{"compound": "NiRh2F11", "space_group": "Iba2", "method": "r²SCAN+U+rVV10", "hole mass within layers [m_e]": 9.3, "hole density of states mass [m_e]": 10, "effective density of valence states at 300 K [per cm³]": 8.1e+20, "distance to the next valence band of its spin [eV]": 0.00, "distance to the valence top of the other spin [eV]": 0.41}
{"compound": "monoclinic manganese tin bromide (Mn5SnBr12)", "space_group": "C2/m", "method": "r²SCAN+U+rVV10", "hole mass within layers [m_e]": 2.8, "hole density of states mass [m_e]": 4.7, "effective density of valence states at 300 K [per cm³]": 2.5e+20, "distance to the next valence band of its spin [eV]": 0.58, "distance to the valence top of the other spin [eV]": 0.08}